First-principles data

* CuSnF6 [R-3]: CHGNet 0.3.0 (machine-learned potential) volume of the conventional unit cell (hexagonal axes, Z = 3) 334.4 Å³
* L21 VMn₂Si: PBEsol unit cell volume 175.6 Å³, number of formula units Z 4